DFT results

compound; space group; theory; result
Au6Cd; R-3; DFT (PBEsol); unit-cell volume (hexagonal axes, 21 atoms) 364.8 Å³
Y2S2Te; Immm; DFT (PBEsol); conventional cell volume (10 atoms) 291.6 Å³
Fe3Zn; Pm-3m; DFT (PBEsol); "unit cell volume 45.71 Å³; number of atoms in the cell 4"
K2NaGeOF5; I4mm; HSE06 hybrid DFT; cell volume (20 atoms) 285.9 Å³
InAlSb2; R3m; r2SCAN meta-GGA; "unit cell volume (hexagonal axes) 387.3 Å³; number of formula units Z 3; volume per atom 32.27 Å³"
Mg2Zn2SeTe3; P-4m2; HSE06 hybrid DFT; "unit-cell volume 237.4 Å³; number of formula units Z 1"
InAlO3; R3m; DFT (PBEsol); "unit cell volume (hexagonal axes) 163.9 Å³; number of formula units Z 3; volume per atom 10.93 Å³"
SmGdO2S; P3m1; r2SCAN meta-GGA; "unit cell volume 87.25 Å³; number of formula units Z 1"
Co2S3; Pbcn; r2SCAN meta-GGA; "cell volume 270.2 Å³; number of formula units Z 4"
α-NbO2; I4_1/a; MACE-MPA-0 (machine-learned potential); "unit cell volume 1174 Å³; number of formula units Z 32"
W3Te4; P6_3/m; r2SCAN meta-GGA; unit cell volume (14 atoms) 343.3 Å³
CuBi2O6; P42/mnm; DFT (PBE); "unit-cell volume 239.3 Å³; number of atoms in the cell 18; volume per atom 13.30 Å³"
SrZnSi2O6; R-3; MACE-MPA-0 (machine-learned potential); volume of the unit cell (hexagonal axes, Z = 3) 374.9 Å³
ordered Hf2.5Ti0.5CN2; P-3m1; DFT (PBE); cell volume V (12 atoms) 141.1 Å³
ScAg2Al; Fm-3m; r2SCAN meta-GGA; "unit cell volume 282.5 Å³; number of formula units Z 4; volume per atom 17.66 Å³"
La2InBi5; Cmmm; r²SCAN+rVV10; cell volume V (16 atoms) 483.2 Å³